DFT results

r2SCAN gives D022-MgAl3 (I4/mmm) a wavelength of the reflectance dip of 700 nm and a reflectance at the dip minimum of 74 %.
r2SCAN gives MnPd3 (I4/mmm) a wavelength of the reflectance dip of 750 nm and a reflectance at the dip minimum of 56 %.
r2SCAN gives AgAu2Zn5 (I4/mmm) a wavelength of the reflectance dip of 490 nm and a reflectance at the dip minimum of 68 %.
r2SCAN gives ThPt3Si (I4mm) a wavelength of the reflectance dip of 610 nm and a reflectance at the dip minimum of 38 %.
r2SCAN predicts that Ti4Fe3Cu (P4/mmm) has a wavelength of the reflectance dip of 470 nm and a reflectance at the dip minimum of 48 %.
r2SCAN gives Mg8Pd2Zn (C2/m) a wavelength of the reflectance dip of 740 nm and a reflectance at the dip minimum of 76 %.
r2SCAN gives LaPt3Zn2 (P6/mmm) a wavelength of the reflectance dip of 600 nm and a reflectance at the dip minimum of 56 %.
r2SCAN+rVV10 gives La3Sb (Pm-3m) a wavelength of the reflectance dip of 450 nm and a reflectance at the dip minimum of 39 %.
r2SCAN+rVV10 predicts that Cu2GeTe4 (I-42m) has a wavelength of the reflectance dip of 560 nm and a reflectance at the dip minimum of 19 %.
r2SCAN gives FeCo4Ir (P4/mmm) a wavelength of the reflectance dip of 520 nm and a reflectance at the dip minimum of 49 %.
r2SCAN+rVV10 predicts that Sr2CuSbP (Cmc21) has a wavelength of the reflectance dip of 650 nm and a reflectance at the dip minimum of 26 %.
r2SCAN+rVV10 predicts that TaSb3S8 (R-3m) has a wavelength of the reflectance dip of 550 nm and a reflectance at the dip minimum of 23 %.
r2SCAN predicts that ScTiCu4Al2 (P4/mmm) has a wavelength of the reflectance dip of 510 nm and a reflectance at the dip minimum of 37 %.
r2SCAN predicts that Zr3PdAu2Al3 (P-62m) has a wavelength of the reflectance dip of 550 nm and a reflectance at the dip minimum of 50 %.
r2SCAN+rVV10 predicts that kagome metal CsTi3Bi5 has a wavelength of the reflectance dip of 430 nm and a reflectance at the dip minimum of 36 %.
r2SCAN predicts that LaMnNiC2 (I-4m2) has a wavelength of the reflectance dip of 580 nm and a reflectance at the dip minimum of 47 %.
r2SCAN gives MgMnPt2 (I4/mmm) a wavelength of the reflectance dip of 490 nm and a reflectance at the dip minimum of 57 %.
r2SCAN predicts that MgPdAgGe (F-43m) has a wavelength of the reflectance dip of 710 nm and a reflectance at the dip minimum of 35 %.
r2SCAN gives Ti2WPd (P4/mmm) a wavelength of the reflectance dip of 390 nm and a reflectance at the dip minimum of 50 %.
r2SCAN gives La2NiRhZn4 (Amm2) a wavelength of the reflectance dip of 650 nm and a reflectance at the dip minimum of 51 %.
r2SCAN gives Nb8Al (Fmmm) a wavelength of the reflectance dip of 410 nm and a reflectance at the dip minimum of 49 %.
r2SCAN gives CaCu2P2 (P4/nmm) a wavelength of the reflectance dip of 570 nm and a reflectance at the dip minimum of 30 %.
r2SCAN gives Hf4Rh7Si6 (Im-3m) a wavelength of the reflectance dip of 520 nm and a reflectance at the dip minimum of 48 %.
r2SCAN gives Sr3PdIn3Sn2 (P-62m) a wavelength of the reflectance dip of 480 nm and a reflectance at the dip minimum of 49 %.